First-principles data

| formula | symmetry | case | functional | result |
|---|---|---|---|---|
| Br$_{6}$CaLiY | P$\bar{3}$1c | substitutional O on the Br site (OBr), in the growth that favours it most | r2SCAN+rVV10 with HSE06 band edges | charge-state +1 formation energy (E$_{F}$ at the VB maximum) 2.59 eV; charge-state 0 formation energy (E$_{F}$ at the VB maximum) 2.85 eV; charge-state -1 formation energy (E$_{F}$ at the VB maximum) 4.17 eV |
| Ba6AsP2O | P21/c | - | r2SCAN+rVV10 | calculated energy gap 0.0 eV |